Calculations on Sn4SeS4 (I4/m) with MACE-MPA-0 (machine-learned potential) yield a unit cell volume of 461.2 Å³ and a number of atoms in the cell of 18.
Calculations on CrPaS$_6$Sr$_2$ (P2$_1$/c, No. 14) with DFT-r2SCAN yield a conventional cell volume (Z = 2) of 467.2 Å³.
With DFT-PBEsol, we obtain for Ag$_2$PbS$_2$Se$_2$Si (C2, No. 5) a unit-cell volume (16 atoms) of 364.8 Å³.
Calculations on AsCl$_6$Cs$_2$K (Fm$\bar{3}$m, No. 225) with r2SCAN+rVV10 yield a conventional cell volume of 1264 Å³, a number of atoms in the cell of 40 and a volume per atom of 31.59 Å³.
With PET-OMat-S (machine-learned potential), we obtain for Mo$_4$V$_5$ (P$\bar{3}$m1, No. 164) a conventional cell volume (Z = 1) of 129.5 Å³.
Calculations on 2H-CSi (P6$_3$mc, No. 186) with PET-OMAD-S (machine-learned potential) yield a unit-cell volume of 41.42 Å³, a number of atoms in the cell of 4 and a volume per atom of 10.36 Å³.
Calculations on Cs$_2$GaI$_6$Li (Imm2, No. 44) with r2SCAN+rVV10 yield a volume of the unit cell of 865.8 Å³ and a number of atoms in the cell of 20.
With DFT-PBEsol, we obtain for AsCd$_2$MgP (P3m1, No. 156) a unit cell volume of 104.7 Å³ and a number of atoms in the cell of 5.